[PBEsol+DMFT] rhombohedral BeMn3O6 (R3): largest long-lived d-shell local moment in the paramagnetic state = 4.809 Bohr magnetons, max. d-shell μ_inst = 4.829 Bohr magnetons
[r2SCAN+rVV10] monoclinic CeRb2Se4Tb (P2/m) (remark: 4f levels left out): energy above the convex hull = 5 meV atom⁻¹, D_calc = 5.16 g/cc, net magnetic moment excluding Tb 4f moments = 1 μB per formula unit